First-principles data

- CaCdTe₄Zn₂ [P4̄m2]: PET-OMat-S (machine-learned potential) unit cell volume 277.5 Å³, number of atoms in the cell 8, volume per atom 34.69 Å³
- Co₂W [Fd3̄m]: r²SCAN+rVV10 unit-cell volume (24 atoms) 291.8 Å³
- H₄SY₂ [R3̄m]: MACE-MPA-0 (machine-learned potential) unit cell volume (hexagonal axes) 250.7 Å³, number of atoms in the cell 21
- V2RhPt [P4/mmm]: DFT-LDA unit cell volume (4 atoms) 52.88 Å³
- CoF₄LiNa [P4₁22]: PBE+U cell volume V (28 atoms) 352.2 Å³
- half-Heusler MgNiSb: DFT-LDA cell volume (Z = 4) 209.2 Å³
- H₄B₂O₄ (bis-boronic acid) [P2₁/c]: vdW-DF2 conventional cell volume 378.8 Å³, number of formula units Z 4, volume per atom 9.470 Å³
- inverse spinel magnesium orthotitanate [Imma]: DFT (PBEsol) cell volume 299.4 Å³, number of formula units Z 4
- ordered Zr₀.₅Ti₀.₅O₂ [I4̄m2]: MACE-MPA-0 (machine-learned potential) cell volume V (12 atoms) 161.0 Å³, volume per atom 13.41 Å³
- Br2O [I41/amd]: r²SCAN+D4 unit cell volume (24 atoms) 575.0 Å³
- LiNO₃ (lithium nitrate) [R3̄c]: rev-vdW-DF2 unit cell volume (hexagonal axes, Z = 6) 287.4 Å³
- Mg₂SSe₂Zn [Imm2]: r²SCAN+D4 volume of the conventional unit cell 283.3 Å³, number of formula units Z 2, volume per atom 23.61 Å³
- Al₄AsPSb₂ [I4̄2m]: B1WC cell volume 398.3 Å³, number of atoms in the cell 16
- AlC₂V₃ [P6₃/mmc]: DFT (PBEsol) conventional cell volume (12 atoms) 128.5 Å³, volume per atom 10.71 Å³
- Mg6RhAg [I4/mmm]: DFT (PBEsol) unit cell volume (16 atoms) 304.3 Å³, volume per atom 19.02 Å³
- Ba₄BrSbTe₂ [I4/mmm]: MACE-MPA-0 (machine-learned potential) unit cell volume (Z = 2) 700.9 Å³, volume per atom 43.81 Å³
- AgBr₇In₂ [R3̄m]: vdW-DF-cx unit cell volume (hexagonal axes, 30 atoms) 882.9 Å³, volume per atom 29.43 Å³
- Sc3Pd2AuSiSb2 [Imm2]: DFT (PBEsol) cell volume (Z = 2) 364.5 Å³
- AuCuPt₃S₄ [P2₁]: DFT (PBEsol) volume of the unit cell 309.2 Å³, number of formula units Z 2, volume per atom 17.18 Å³
- Ba3CaAm2O9 [P-3m1]: r2SCAN meta-GGA unit-cell volume (Z = 1) 243.9 Å³
- Mo2ZnGa7 [R-3m]: r2SCAN meta-GGA cell volume (hexagonal axes, 30 atoms) 600.3 Å³
- Al₂CeIr₃ [P6/mmm]: DFT (PBE) conventional cell volume 104.5 Å³, number of formula units Z 1
- AsIn₆Sb₅ [Cm]: PET-MAD-S 1.6 (machine-learned potential) conventional cell volume (24 atoms) 810.7 Å³
- Ca₂F₈InNa [Pmmm]: r2SCAN meta-GGA conventional cell volume (Z = 1) 155.8 Å³, volume per atom 12.98 Å³